Q: What does r²SCAN+U+rVV10 give for Ni2FeO3F in C2/m?
A: The magnetic moment is 0.71 μB/atom.

Task: estimate the DFT-PBEsol result for YHg in Pm-3m.
Answer: elastic constant C44 39.69 GPa, Poisson's ratio (Hill average) 0.330, longitudinal speed of sound in a polycrystal 3.391 km/s, transverse speed of sound in a polycrystal 1.708 km/s and elastic Debye temperature 195.9 K

Q: What does DFT-PBEsol give for Fe3Co2Ni in P4/mmm ((001) biaxial strain, ε = -1.2%)?
A: The calculated band gap is 0.00 eV.

Q: What does DFT-r2SCAN give for PtInGa in P4/nmm?
A: The volume is 19.6 Å³/atom.

Task: estimate the PET-MAD result for ThSiO4 in I41/amd.
Answer: rise of pressure for each kelvin at fixed volume and 300 K by a learned potential 1.05 MPa/K

Q: What does DFT-PBEsol give for Mo3Ag in Pm-3m?
A: The bulk modulus is 245 GPa.

Task: estimate the r²SCAN+U result for MnCrTi2O6 in P1.
Answer: density 4.59 g/cm³

Q: What does DFT-r2SCAN give for ZrTaC2 in R-3m?
A: The magnetic moment is 0.00 μB/atom.

Task: estimate the AM05 result for Hf2RuC in P6_3/mmc.
Answer: calculated band gap 0.00 eV

Q: What does DFT-r2SCAN give for La2TaN2 in P4/nmm?
A: The density is 8.66 g/cm³, the cohesive energy is 6.25 eV/atom and the states at Fermi level is 0.51 per eV per atom.

Q: What does DFT-r2SCAN give for KBiSI2 in P2_1/m?
A: The density is 4.73 g/cm³, the energy above competing phases is 72 meV/atom and the cohesive energy is 2.62 eV/atom.

Task: estimate the DFT-r2SCAN result for BaIn2Pb2 in C2/m.
Answer: width of the hyperbolic range of photon energy 0.00 eV, chroma C* 2, lightness L* 83, redness a* 0.00, yellowness b* -2 and least plasma energy over polarisations 3.06 eV